{"formula": "AlMo₄S₈", "sg": "R3m, rhombohedral", "xc": "r2SCAN", "electron mass (in the ab plane) [m_e]": 13, "electron mass (along c) [m_e]": 8.0}
{"formula": "Rb₃La₂SmTe₆", "sg": "C2/m, monoclinic", "xc": "r2SCAN+rVV10", "electron mass (along b) [m_e]": 0.51, "electron mass (along a) [m_e]": 0.52, "electron mass (normal to the ab plane) [m_e]": 0.70}
{"formula": "NaLi3Pb2O6", "sg": "C2/m", "xc": "r2SCAN", "electron mass (at 7° from the normal to the bc plane) [m_e]": 0.37, "electron mass (along b) [m_e]": 0.38, "electron mass (at 7° from c) [m_e]": 0.43}
{"formula": "RaCoCm2S5", "sg": "I4/mcm", "xc": "r2SCAN", "electron mass (in the ab plane) [m_e]": 2.1, "electron mass (along c) [m_e]": 0.54}
{"formula": "Ge2ON2", "sg": "Cc", "xc": "r2SCAN", "electron mass (at 10° from c) [m_e]": 0.28, "electron mass (along b) [m_e]": 0.34, "electron mass (at 10° from the normal to the bc plane) [m_e]": 0.39}
{"formula": "Tl₃LaCe₂Se₆", "sg": "C2/m, monoclinic", "xc": "r2SCAN+rVV10", "electron mass (at 3° from a) [m_e]": 11, "electron mass (along b) [m_e]": 15, "electron mass (at 3° from the normal to the ab plane) [m_e]": 22}
{"formula": "SrPb₂CrF₈", "sg": "P1̄, triclinic", "xc": "r2SCAN+U", "electron mass (at 22° from [1−10]) [m_e]": 0.73, "electron mass (at 15° from [101]) [m_e]": 0.80, "electron mass (at 29° from [110]) [m_e]": 1.1}
{"formula": "Cs2W3O9(TeO3)", "sg": "P63", "xc": "r2SCAN", "electron mass (in the ab plane) [m_e]": 2.5}
{"formula": "NaPuO₂", "sg": "C2/c, monoclinic", "xc": "r2SCAN", "electron mass (at 6° from the normal to the ab plane) [m_e]": 3.4, "electron mass (along b) [m_e]": 12, "electron mass (at 6° from a) [m_e]": 15}
{"formula": "NaBaClF₂", "sg": "P4mm, tetragonal", "xc": "r2SCAN", "electron mass (in the ab plane) [m_e]": 0.58, "electron mass (along c) [m_e]": 0.55}
{"formula": "CHCl₃", "sg": "Pnma, orthorhombic", "xc": "r2SCAN+rVV10", "electron mass (along c) [m_e]": 1.0, "electron mass (along b) [m_e]": 1.2, "electron mass (along a) [m_e]": 4.6}
{"formula": "Na₃Pr(BO₃)₂", "sg": "P2₁/c, monoclinic", "xc": "r2SCAN", "electron mass (at 8° from the normal to the ab plane) [m_e]": 0.53, "electron mass (at 8° from a) [m_e]": 0.56, "electron mass (along b) [m_e]": 0.59}